Simulation summary

When Y2AgAuTe in Amm2, #38 is calculated with HSE06 hybrid DFT, the cell volume V (10 atoms) is 266.8 Å³.
We ran DFT (PBE) on ZrPdBi in F-43m and found that its unit cell volume (Z = 4) is 281.2 Å³.
We ran PBE+D3(BJ) on WMoS4 in Pm and found that its unit cell volume is 210.9 Å³ and its number of formula units Z is 2.
When HfPt5Sb2 in I4/mmm, #139 is calculated with r2SCAN meta-GGA, the cell volume V (16 atoms) is 330.9 Å³ and the volume per atom is 20.68 Å³.
We ran r2SCAN meta-GGA on LaTeF in P6_3/mmc, #194 and found that its volume of the conventional unit cell is 146.0 Å³, its number of atoms in the cell is 6 and its volume per atom is 24.34 Å³.
We ran PBE+U on Li2Eu2Hg in P4/mbm, #127 and found that its unit cell volume (Z = 2) is 295.9 Å³.
When NbRh2Zn in I4/mmm, #139 is calculated with PET-MAD-S 1.6 (machine-learned potential) (remark: doubtful: it relaxed to a cell whose proportions differ from the given one's by over 8%), the unit cell volume is 117.6 Å³ and the number of formula units Z is 2.
When Pb2AlBiO6 in Fm-3m, #225 is calculated with HSE06 hybrid DFT, the unit cell volume (Z = 4) is 507.2 Å³.
We ran r2SCAN meta-GGA on Ho2Te4O11 in C2/c and found that its unit-cell volume (68 atoms) is 976.5 Å³.
We ran r2SCAN meta-GGA on Mg2Y2Rh4SnSi3 in C2/m, #12 and found that its volume of the unit cell (48 atoms) is 846.5 Å³ and its volume per atom is 17.64 Å³.
We ran MACE-MPA-0+D3(BJ) (machine-learned potential) on InGa2Te2Se in Cm, #8 and found that its unit cell volume is 715.2 Å³ and its number of atoms in the cell is 24.
When Sc4InN5 in I4/mmm, #139 is calculated with PET-OMat-S+D3(BJ) (machine-learned potential), the cell volume is 230.7 Å³ and the number of formula units Z is 2.